First-principles data

Pt7Ag5 in P2/m was studied in PET-OMAD-S (machine-learned potential), where its volume of the unit cell equals 186.5 Å³, its number of atoms in the cell equals 12 and its volume per atom equals 15.54 Å³.

Within r²SCAN+rVV10, ordered Sn0.75Ge0.25S in Pm is found to have a volume of the unit cell (8 atoms) of 189.3 Å³.

Ba4Ag3Ge20 in Pm-3n was studied in vdW-DF3-opt2, where its volume of the unit cell (Z = 2) equals 1290 Å³.

GeSi11 in Cm was studied in GFN1-xTB (tight binding), where its volume of the unit cell (Z = 2) equals 532.9 Å³ and its volume per atom equals 22.20 Å³.

Within MS2, Au in Fm-3m is found to have a volume of the unit cell of 67.72 Å³ and a number of atoms in the cell of 4.

CuZn2P2O8 in P-1 was studied in r²SCAN, where its volume of the unit cell equals 143.7 Å³ and its number of formula units Z equals 1.

VMnFe4Si2 in R-3m was studied in r²SCAN, where its volume of the unit cell (hexagonal axes) equals 259.4 Å³, its number of atoms in the cell equals 24 and its volume per atom equals 10.81 Å³.

Within PET-OMAD-S (machine-learned potential), Ba2ScNbO6 in P4/mmm is found to have a volume of the unit cell (Z = 1) of 138.2 Å³ and a volume per atom of 13.82 Å³.

Within r²SCAN, Ce2MgCu2 in P4/mbm is found to have a volume of the unit cell (Z = 2) of 234.0 Å³.

Within r²SCAN, BaPdAl in P4/nmm is found to have a volume of the unit cell of 174.5 Å³ and a number of atoms in the cell of 6.

CoAu2Te5 in P2/m was studied in r²SCAN+rVV10, where its volume of the unit cell (Z = 1) equals 195.9 Å³.

Within r²SCAN+U, MgNiMnF6 in P4_2nm is found to have a volume of the unit cell of 210.8 Å³ and a number of formula units Z of 2.

Within SevenNet-l3i5 (machine-learned potential), Fe2CoNiGe8 in Immm is found to have a volume of the unit cell (24 atoms) of 408.7 Å³.

CuSiAsO in R3m was studied in PBEsol, where its volume of the unit cell (hexagonal axes) equals 188.3 Å³ and its number of atoms in the cell equals 12.

Within r²SCAN+rVV10, Li2Hf3Te7 in R3 is found to have a volume of the unit cell (hexagonal axes) of 2082 Å³ and a number of atoms in the cell of 72.

TiTaRu2 in Fm-3m was studied in r²SCAN, where its volume of the unit cell equals 241.1 Å³ and its number of atoms in the cell equals 16.